Simulation summary

AlInAg2Pd2Hf2 [P-4m2, tetragonal] / r2SCAN / interband part of Im ε(ω) at a photon energy of 3 eV: 11 / interband part of Im ε(ω) at a photon energy of 5 eV: 10
CsPrZnTe3 [Cmcm] / r2SCAN+rVV10 shifted to the HSE06 gap (remark: 4f levels left out) / calculated blueshift of the absorption onset from the bandgap: 0.18 eV / direct-transition absorption onset at α = 10 × 10⁴ cm⁻¹: 2.67 eV / absorption coefficient at 589 nm from direct transitions: 0.048 per μm / maximum theoretical PV efficiency for a 0.5-micrometer-thick absorber (direct absorption only): 17.0 %
YbBO3H [P21/c, monoclinic] / r2SCAN / number of 5d electrons per ytterbium atom in filled states: 0.8 / normalized first moment of the occupied Yb 5d projected density of states about EF: -7.96 eV / number of 4f electrons per ytterbium atom in filled states: 13.9 / number of 1s electrons per hydrogen atom in filled states: 0.1 / normalized first moment of the occupied H 1s projected density of states about EF: -9.28 eV
ZnGa2Se4 [P-42m], Se vacancy / DD-RSH-CAM / E(2+/0) - E_VBM: 1.27 eV / E_CBM - E(2+/0): 1.33 eV / E(0/2−) - E_VBM: 2.41 eV / E_CBM - E(0/2−): 0.19 eV
Fe4TiSi3 [P4/mmm, tetragonal] / r2SCAN+SOC (remark: The undoped crystal's own electrons and holes change the coefficient by 10 μV/K or more up to 10¹⁹ per cm³ at 300 K, up to 10²⁰ at 600 K and up to 10²⁰ at 900 K, and the second set's often at heavier doping and lower temperature too. Those values hang on the gap, and on giving electrons and holes the same relaxation time. HSE06 gives these bands a gap of 1.10 eV) / intrinsic thermopower at 300 K with a scattering rate proportional to the density of states: 199 μV K⁻¹ / intrinsic thermopower at 600 K with a scattering rate proportional to the density of states: 132 μV K⁻¹ / intrinsic thermopower at 900 K with a scattering rate proportional to the density of states: 116 μV K⁻¹
γ-indium(III) selenide, T = 300 K / r2SCAN+rVV10 / phonon thermal conductivity along the a axis: 1.3 W/(m K) / κ_lat (b axis): 1.3 W/(m K) / lattice thermal conductivity along [001]: 1.2 W/(m K); vs measured: In2Se3 (α): thermal conductivity 1.05 W/(m K) (300 K); In2Se3 (β, R-3m): thermal conductivity 60 W/(m K) (in the basal plane, 35 nm thick layer, micro-Raman with FEA)
GaZnAuAg [F-43m, cubic] / r2SCAN / formation energy: -0.1 eV atom⁻¹
MgPb4Se5 [I4/m, tetragonal] / r2SCAN+rVV10 / shear modulus μ: 29 GPa / modulus of elasticity: 73 GPa
InGa4PAs4 [R3m], at 1 GPa / HSE06 / cell volume per atom: 23 Å³/atom
Cu4PtIr3 [P4/mmm, tetragonal] / PET-OMAD-S (machine-learned potential) (remark: without LO-TO splitting) / top zone-centre optical mode: 243 cm-1
TiN(001)/Si(001) interface with Sb substituted for Si, at a coverage of 1.35 × 10¹⁴ atoms cm⁻² / HSE06 (remark: a nearly equal site gives another shift; a lone dopant may differ; an idealized interface; the same calculation in r2SCAN failed its lab check) / Schottky barrier height for electrons, φBn: 0.90 eV / hole Schottky barrier height: 0.25 eV
SnTaHfS6 [Cm, monoclinic] / r2SCAN+SOC / DOS within ~0.2 eV of EF: 0.239 states/eV per atom